Calculated properties

Task: estimate the r²SCAN result for monoclinic ordered Sn0.75Si0.25 (P2_1/c, No. 14).
Answer: theoretical density 5.04 g cm⁻³, energy above the lowest-energy combination of other phases 66 meV/atom, cohesive energy (E_coh) 3.55 eV/atom and total DOS at the Fermi energy 0.01 per eV per atom

Q: What does r2SCAN+rVV10 give for triclinic C18H24CuN6O10 (P-1, No. 2)?
A: The V_zz(Cu) is -16.8 ×10²¹ V/m², the Cu quadrupolar asymmetry parameter η_Q is 0.21, the magnitude of the Cu quadrupole coupling constant is 89.5 MHz and the frequency of the uppermost Cu NQR line is 45.1 MHz.

Task: estimate the r2SCAN+rVV10 result for rhombohedral ordered Hf0.25Zr0.75S2 (R-3m, No. 166).
Answer: average Hf vibrational frequency ω_av 108 cm⁻¹, average Zr vibrational frequency ω_av 154 cm⁻¹ and average S vibrational frequency ω_av 253 cm⁻¹

Task: estimate the r2SCAN shifted to the HSE06 gap result for monoclinic KMoO3(IO3) (P2_1/c, No. 14).
Answer: long-wavelength refractive index 2.01, electronic contribution to the dielectric constant 4.04, real part of the complex refractive index at 589 nm 2.07, Δn(λ → ∞) 0.063, birefringence (λ = 589 nm) 0.076 and Abbe number (ν_d) 22

Q: What does PBEsol give for cubic Cu2In (Fd-3m, No. 227)?
A: The volume per atom is 14.4 Å3/atom.

Task: estimate the HSE06 result for a molybdenum divacancy (V_Mo–V_Mo) in molybdenite (molybdenum(IV) sulfide) (P6_3/mmc, No. 194) (remark: v_Mo–v_Mo(-1) can rearrange into a lower defect; v_Mo–v_Mo can rearrange into a lower defect; the host may rearrange around v_Mo–v_Mo(-1)).
Answer: ε(0/-) − E_v 0.21 eV and E_c − ε(0/-) 1.23 eV

Task: estimate the HSE06+SOC result for free carriers (electrons) in tetragonal silver(I) sulfate (Ag2SO4) (I-42m, No. 121).
Answer: maximum power factor per unit relaxation time (PF/τ) at 300 K 3.0 ×10¹⁰ W/(m K² s), maximum power factor per unit relaxation time (PF/τ) at 600 K 8.3 ×10¹⁰ W/(m K² s) and maximum power factor per unit relaxation time (PF/τ) at 900 K 15 ×10¹⁰ W/(m K² s)

Q: What does r2SCAN with HSE06 band edges give for F on O's site in MoO3 (P63/m) (site 6h at 0.01 0.28 0.25) (remark: further charges may be stable)?
A: The luminescence band width at 300 K for capture of a hole by the defect with charge 0 is 0.62 eV.